Calculated properties

Task: estimate the r2SCAN result for Ga on Si's site next to Ge on Si's site in 4H-SiC (P63mc).
Answer: association energy (positive = bound) for Ga_Si (q = 0) + Ge_Si (q = 0) -> (Ga_Si-Ge_Si) (q = 0) -0.03 eV and association energy (positive = bound) for Ga_Si (q = -1) + Ge_Si (q = 0) -> (Ga_Si-Ge_Si) (q = -1) -0.05 eV

Q: What does HSE06 give for the vacancy-chlorine pair (VSe–ClSe) in cubic zinc monoselenide (remark: the host may rearrange around Cl_Se–v_Se(-1))?
A: The association energy (positive = bound) for n-type limit, EF = Ec is 1.06 eV.

Q: What does r2SCAN give for the tungsten-silicon pair (WHf–SiHf) in hafnium zirconate (Pc) (ordered arrangement of the alloy atoms)?
A: The association energy (positive = bound) for Si_Hf (q = +1) + W_Hf (q = +2) -> (Si_Hf-W_Hf) (q = +3) is 0.35 eV, the association energy (positive = bound) for Si_Hf (q = 0) + W_Hf (q = +2) -> (Si_Hf-W_Hf) (q = +2) is 0.71 eV, the association energy (positive = bound) for Si_Hf (q = 0) + W_Hf (q = +1) -> (Si_Hf-W_Hf) (q = +1) is 0.50 eV, the association energy (positive = bound) for Si_Hf (q = 0) + W_Hf (q = 0) -> (Si_Hf-W_Hf) (q = 0) is 0.09 eV and the association energy (positive = bound) for Si_Hf (q = 0) + W_Hf (q = -1) -> (Si_Hf-W_Hf) (q = -1) is 0.44 eV.

Q: What does HSE06 give for the vacancy-hafnium pair (VZn–HfIn) in indium gallium zinc oxide (P2/m) (ordered arrangement of the alloy atoms) (remark: the host may rearrange around v_Zn(0))?
A: The association energy (positive = bound) for neutral pair from neutral constituents is 2.44 eV.

Q: What does HSE06 give for the nitrogen-fluorine pair (NO–FO) in hafnium(IV) silicate (I41/amd)?
A: The association energy (positive = bound) for EF = Ev + Eg/2 is 0.70 eV and the association energy (positive = bound) for neutral pair from neutral constituents is 4.31 eV.

Q: What does HSE06 give for Mg on In's site next to Si on In's site in bixbyite In2O3 (Ia-3)?
A: The association energy (positive = bound) for Mg_In (q = 0) + Si_In (q = +1) -> (Mg_In-Si_In) (q = +1) is 0.67 eV and the association energy (positive = bound) for Mg_In (q = -1) + Si_In (q = +1) -> (Mg_In-Si_In) (q = 0) is 0.45 eV.

Q: What does HSE06 give for the nitrogen-germanium pair (NO–GeGa) in beta-gallium sesquioxide (C2/m) (remark: Ge_Ga–N_O(+5) is lower with its parts further apart; Ge_Ga–N_O(+5) may not be converged)?
A: The association energy (positive = bound) for Ge_Ga (q = +1) + N_O (q = +4) -> (Ge_Ga-N_O) (q = +5) is -1.72 eV.

Task: estimate the HSE06 result for the strontium-strontium pair (SrHf–SrHf) in ferroelectric orthorhombic hafnium(IV) oxide.
Answer: association energy (positive = bound) for Sr_Hf (q = 0) + Sr_Hf (q = 0) -> (Sr_Hf-Sr_Hf) (q = 0) 0.24 eV, association energy (positive = bound) for Sr_Hf (q = -1) + Sr_Hf (q = 0) -> (Sr_Hf-Sr_Hf) (q = -1) 0.62 eV, association energy (positive = bound) for Sr_Hf (q = -2) + Sr_Hf (q = 0) -> (Sr_Hf-Sr_Hf) (q = -2) 0.56 eV and association energy (positive = bound) for Sr_Hf (q = -2) + Sr_Hf (q = -2) -> (Sr_Hf-Sr_Hf) (q = -4) -0.61 eV